Simulation summary

Calculations on Ca2Mg2AsTe2Cl in Imm2, #44 with r2SCAN yield a cell volume (16 atoms) of 436.4 Å³.
Calculations on tetragonal dimagnesium cobalt pentahydride with r²SCAN+rVV10 yield a unit cell volume (Z = 2) of 126.4 Å³.
Calculations on BaHgF2Cl2 in R-3m with PET-OMAD-S+D3(BJ) (machine-learned potential) yield a conventional cell volume (hexagonal axes, 18 atoms) of 429.3 Å³ and a volume per atom of 23.85 Å³.
Calculations on Ni4SiB in P4/nbm, #125 with r2SCAN yield a cell volume of 117.1 Å³ and a number of formula units Z of 2.